First-principles data

CrSe2Te4W2 (P3m1, No. 156); HSE06 (remark: another spin order may be lower); total magnetic moment per formula unit 2.07 μB
Sr2NpO2N2 (I4/mmm); r2SCAN; total magnetic moment per formula unit 0.00 μB
potassium amide (P21/m, No. 11); vdW-DF3-opt2; total magnetic moment per formula unit 0.00 μB
Hg2ZnS3 (Cc); r2SCAN+rVV10; total magnetic moment per formula unit 0.00 μB
GeO6Tl3 (Cmc21, No. 36); r2SCAN; total magnetic moment per formula unit 0.00 μB
Ba2Co2O5 (Pba2); r2SCAN+U; total magnetic moment per formula unit 0.00 μB
Co3PdFe (Cmcm); BEEF-vdW (remark: another spin order may be lower); total magnetic moment per formula unit 7.89 μB
FeRu2O6 (P42/mnm); r2SCAN; total magnetic moment per formula unit 0.00 μB